First-principles data

At the DFT-r2SCAN level, Sr₂GeO₄ (strontium orthogermanate) (Fddd) shows an electron Fröhlich parameter αe of 2.17, an Eb (electron polaron) of 121 meV, a polaron-renormalized electron effective mass of 0.62 m_0 and an average longitudinal optical (LO) phonon energy of 54 meV.

According to r²SCAN+rVV10 and r²SCAN, MoSbOF₉ (P2₁/c) has an electron Fröhlich parameter αe of 21.7 and an average longitudinal optical (LO) phonon energy of 44 meV.

At the DFT-r2SCAN level, α-eucryptite (LiAlSiO4) (R3) shows an electron Fröhlich parameter αe of 1.84, an Eb (electron polaron) of 176 meV, a polaron-renormalized electron effective mass of 0.71 m_0, a valence-band Fröhlich constant of 6.00 and an average longitudinal optical (LO) phonon energy of 93 meV.

According to DFT-r2SCAN, La₂OSeF₂ (P6₃/m) has an electron Fröhlich parameter αe of 2.88, an Eb (electron polaron) of 131 meV, a polaron-renormalized electron effective mass of 1.7 m_0, a valence-band Fröhlich constant of 3.58 and a polaronic binding energy of a hole of 165 meV.